Calculated properties

trigonal AgRbBr2 (P-3m1) was studied in PET-OMat-S (machine-learned potential), where its unit cell volume (4 atoms) equals 130.0 Å³.
Within PBEsol, orthorhombic Al4NP2Sb (Pmm2) is found to have a cell volume V (Z = 1) of 149.8 Å³ and a volume per atom of 18.72 Å³.
Within HSE06, tetragonal CdCaGe (P4/nmm) is found to have a unit cell volume of 144.3 Å³ and a number of atoms in the cell of 6.
Within r2SCAN, orthorhombic TiHfSi2 (Pmc21) is found to have a volume of the unit cell (8 atoms) of 127.4 Å³.
rhombohedral Nb3TaC4 (R-3m) was studied in MACE-MPA-0 (machine-learned potential), where its unit-cell volume (hexagonal axes, 24 atoms) equals 272.9 Å³.
tetragonal AlWV2 (P42/mmc) was studied in r2SCAN, where its cell volume V equals 114.7 Å³, its number of formula units Z equals 2 and its volume per atom equals 14.34 Å³.
rhombohedral SnAg3F7 (R3m) was studied in r2SCAN, where its cell volume (hexagonal axes, 33 atoms) equals 458.7 Å³.
CoOs3Ga (Cm) was studied in r2SCAN, where its volume of the unit cell (Z = 2) equals 133.4 Å³.
rhombohedral Rh4FeY5H30 (R-3m) was studied in PBEsol, where its unit-cell volume (hexagonal axes) equals 928.8 Å³ and its number of atoms in the cell equals 120.
monoclinic Cu5Ru (C2/m) was studied in PET-OMAD-S (machine-learned potential), where its unit-cell volume (12 atoms) equals 141.2 Å³.
Within HSE06, SrZn2Ga (R-3m) is found to have a unit cell volume (hexagonal axes) of 283.7 Å³, a number of formula units Z of 3 and a volume per atom of 23.64 Å³.
Within SevenNet-0 (machine-learned potential), trigonal Sn2SSe (P3m1) is found to have a volume of the conventional unit cell (4 atoms) of 115.4 Å³ and a volume per atom of 28.84 Å³.
Within r2SCAN+rVV10, SrZrO3 (Cmcm) is found to have a unit cell volume of 552.4 Å³ and a number of formula units Z of 8.
CdMg2ZnTe4 (P-42m) was studied in CHGNet 0.3.0+D3(BJ) (machine-learned potential), where its cell volume equals 256.8 Å³, its number of formula units Z equals 1 and its volume per atom equals 32.10 Å³.
Within r2SCAN, orthorhombic Zr8Ge8Sb3AsTe4 (Cmm2) is found to have a conventional cell volume of 1019 Å³ and a number of atoms in the cell of 48.
RhSb3 (Im-3) was studied in PET-OMAD-S (machine-learned potential), where its conventional cell volume equals 792.1 Å³ and its number of atoms in the cell equals 32.